Computed values

Compound	Space group	Functional	Result
tetragonal AlAgPd₂	No. 123	r2SCAN meta-GGA	unit cell volume 60.34 Å³; number of atoms in the cell 4; volume per atom 15.09 Å³
NaAu2Sb	Fm-3m	r2SCAN meta-GGA	unit cell volume 324.8 Å³; number of formula units Z 4
hexagonal GaNiZr	No. 189	r2SCAN meta-GGA	unit cell volume 139.9 Å³; number of formula units Z 3; volume per atom 15.54 Å³
tetragonal Au₂Cu₂Ti₃	No. 139	r2SCAN meta-GGA	unit cell volume 213.5 Å³; number of atoms in the cell 14